DFT results

Within r²SCAN, Mn3Cu4Si (R-3m) is found to have a bulk modulus K of 114 GPa.